Task: estimate the r2SCANh result for Ca<sub>3</sub>ZnO<sub>4</sub> (P4/mmm).
Answer: magnetic moment 0.00 μB/formula unit

Q: What does PBEsol+SOC give for Hf<sub>4</sub>CrN<sub>4</sub> (I4/m)?
A: The magnetic moment per formula unit is 0.21 μB.

Q: What does r2SCAN meta-GGA give for NdZn<sub>11</sub> (I4<sub>1</sub>/amd) (remark: 4f moments left out)?
A: The magnetic moment is 0.00 μB/formula unit.

Q: What does r2SCAN+rVV10 give for Pd<sub>3</sub>SnO<sub>5</sub> (P2/m)?
A: The net moment is 0.00 μB/formula unit.

Task: estimate the r2SCAN meta-GGA result for AcS (Cmcm).
Answer: net magnetic moment 0.00 μB per formula unit

Task: estimate the rev-vdW-DF2 result for MnCo3 (Pm-3m) (remark: doubtful).
Answer: magnetic moment 1.34 μB per formula unit

Q: What does r2SCAN+rVV10 give for CsScO2 (P21/m)?
A: The magnetic moment is 0.00 μB/formula unit.

Q: What does r2SCAN meta-GGA give for Zn<sub>15</sub>Hf<sub>16</sub>GeO<sub>48</sub> (R3)?
A: The magnetic moment is 0.00 μB/formula unit.

Task: estimate the r2SCAN+rVV10 result for BaAgScTe<sub>3</sub> (Pnma).
Answer: total magnetic moment per formula unit 0.00 μB

Q: What does r2SCAN+U+rVV10 give for Na<sub>3</sub>MoBr<sub>7</sub> (Cm)?
A: The magnetic moment per formula unit is 0.00 μB.

Q: What does r2SCAN meta-GGA give for Zr<sub>8</sub>Bi (I4/mmm)?
A: The total spin moment is 0.00 μB per formula unit.

Task: estimate the r2SCAN meta-GGA result for Rb<sub>2</sub>BaBeI<sub>6</sub> (Cmc2<sub>1</sub>).
Answer: net magnetic moment 0.00 μB per formula unit